Calculated properties

DFT (r2SCAN) run on ZrSi₂O₆ (C2/c, monoclinic) finished: average on-site IFC (Zr) = 421 N/m, average on-site IFC (Si) = 736 N/m, average on-site IFC (O) = 340 N/m
rVV10 run on XeCl₄ (I4/m, tetragonal), at 4 GPa finished: V/N = 26.8 A^3/atom
r²SCAN+rVV10 run on Rb5H4Cl (Immm) finished: electron m* (∥ b) = 0.61 m₀, electron mass parallel to the a-axis = 0.65 m₀, electron effective mass along [001] = 0.70 m₀
r²SCAN+U run on VMgBO₄ (Cmcm, orthorhombic) finished: vanadium 3d occupation number per atom = 3.1, mean energy of the filled vanadium 3d states measured from the valence band edge = -2.12 eV, boron 2p occupation number per atom = 1.0, mean energy of the filled boron 2p states measured from the valence band edge = -6.63 eV, oxygen 2p occupation number per atom = 5.1, mean energy of the filled oxygen 2p states measured from the valence band edge = -4.37 eV